Calculated properties

PBEsol gives K8NaLi3P4 (space group Imm2, orthorhombic) a unit-cell volume of 885.5 Å³ and a number of formula units Z of 2.
r2SCAN predicts that MnCoGe4 (space group I4/m, tetragonal) has a conventional cell volume (Z = 4) of 362.9 Å³.
PBE predicts that Zr2TiSiO8 (space group I-4m2) has a unit cell volume (Z = 2) of 285.3 Å³ and a volume per atom of 11.89 Å³.
PBEsol gives Sr3BiS4 (space group I4/mmm, tetragonal) a conventional cell volume (Z = 2) of 421.6 Å³ and a volume per atom of 26.35 Å³.
SCAN gives NiAlSb (space group F-43m, cubic) a unit cell volume (12 atoms) of 204.3 Å³ and a volume per atom of 17.03 Å³.
rVV10 gives V2MoS6 (space group C2/m, monoclinic) a volume of the conventional unit cell of 327.9 Å³ and a number of atoms in the cell of 18.
r2SCAN gives K2Ge2F4ICl (space group Pm, monoclinic) a volume of the conventional unit cell (10 atoms) of 255.8 Å³ and a volume per atom of 25.58 Å³.
PBEsol gives silver aluminum sulfide (space group P3m1, trigonal) a unit-cell volume of 71.44 Å³, a number of formula units Z of 1 and a volume per atom of 17.86 Å³.